Within r²SCAN+rVV10, Fe3Al2Si4 (001)/LuVO4 (100) is found to have a shortest nearest-neighbour distance across the interface of 1.77 Å and an interfacial dipole energy of -0.79 eV.